First-principles data

## Ge2In2STe4 in Cm
DFT (LDA) results
conventional cell volume (Z = 2): 485.5 Å³

## Sr2SiP4 in I-42d
DFT-PBEsol results
conventional cell volume (28 atoms): 648.2 Å³